First-principles data

- Sr2PdI (space group P2_1/m): PBEsol mean distance from the Pd site to its 9 nearest neighbours 3.095 Å